formula; symmetry; method; result
KC₄N₃; P1̄, no. 2; r2SCAN; "C11 17.9 GPa; C12 10.6 GPa; C13 4.2 GPa; C22 35.6 GPa; C23 4.7 GPa; C33 18.9 GPa"
Ag₂Zn₃; C2/m, no. 12; r2SCAN; "nearest-neighbour Zn–Zn distance 2.63 Å; distance between the nearest silver and zinc atoms 2.71 Å"
LaHfGe₃; P6₃/mmc, no. 194; r2SCAN; "Drude plasma frequency 3.17 eV; rms Fermi velocity ⟨v_F²⟩^(1/2) 6.25 ×10⁵ m/s; interconnect figure of merit ρλ 32.0 ×10⁻¹⁶ Ω m²; min. plasma freq. 3.04 eV; largest principal value of ωp 3.23 eV; ρ × λ (best axis) 31.7 ×10⁻¹⁶ Ω m²"
NbV2W3Mo6; Cmmm; r2SCAN; "imaginary part of the dielectric constant due to interband transitions at 3 eV 22; imaginary part of the dielectric constant due to interband transitions at 5 eV 20"